Pt10K3Ge6 (Immm) by DFT-r2SCAN → unit-cell volume (38 atoms) 782.0 Å³
CH3NH3TlGe2Cl6 (P1) by r²SCAN+rVV10 → unit cell volume (Z = 1) 314.8 Å³
TaSiGe (P3_212) by DFT-r2SCAN → volume of the unit cell (Z = 3) 136.8 Å³
W16Sc16PN47 (P1) by r²SCANh → conventional cell volume 939.2 Å³, number of atoms in the cell 80, volume per atom 11.74 Å³
Rb2HfSe3 (C2/m) by r²SCAN+rVV10 → unit cell volume (Z = 4) 875.3 Å³
SnNb3BP (R3m) by DFT-r2SCAN → unit cell volume (hexagonal axes, Z = 3) 293.2 Å³
Al2Ga4SbAs5 (P3m1) by DFT-PBEsol → unit cell volume (Z = 1) 285.0 Å³
CdZnO2 (P-4m2) by SevenNet-0 (machine-learned potential) → unit cell volume (4 atoms) 58.34 Å³
ScBN2 (P3m1) by revTPSS → volume of the unit cell (Z = 1) 41.34 Å³
MgAgSr2 (P2_1/m) by r²SCAN+D3(BJ) → unit-cell volume 277.3 Å³, number of atoms in the cell 8
SnHfS2Se2 (Pm) by DFT (LDA) → volume of the unit cell 137.6 Å³, number of formula units Z 1
Sn3AlBa (Pnma) by DFT-r2SCAN → unit cell volume (20 atoms) 609.8 Å³
Ca2TeO (P4/mmm) by DFT-r2SCAN → unit cell volume 99.09 Å³, number of formula units Z 1, volume per atom 24.77 Å³
Ge11C (P3m1) by r²SCAN+SOC → volume of the unit cell (Z = 1) 252.2 Å³
Na2Mg2SbAs (Pmma) by DFT-PBEsol → unit cell volume 298.9 Å³, number of formula units Z 2
NbMoSe2S2 (P-6m2) by PBE+D3(BJ) → volume of the unit cell (Z = 1) 114.6 Å³